{"formula": "Ge2AsTe6", "sg": "C2/c", "case": "interstitial F", "xc": "r²SCAN+rVV10", "remark": "with the framework broken", "interstitial fluorine binding energy [eV]": 2.58}